According to Boltzmann transport with scattering in proportion to the density of states (r2SCAN's bands fitted to HSE06's, with spin-orbit coupling), PtGeTe (P213) has a S (undoped, T = 600 K, τ⁻¹ ∝ DOS) of 357 uV/K, a S (n-type, 10²¹ cm⁻³, 600 K, 1/τ ∝ DOS) of -74 uV/K and a p-type Seebeck coefficient S (p = 10²¹ cm⁻³, T = 600 K, τ⁻¹ ∝ DOS) of 19 uV/K.